baddeleyite (ZrO2), Ca–C defect pair (Ca_Zr–C_O)
functional: HSE
remark: the host may rearrange around C_O–Ca_Zr(+2)
metastable transition level above valence band (+3/+2): 2.28 eV
metastable transition level below conduction band (+3/+2): 2.93 eV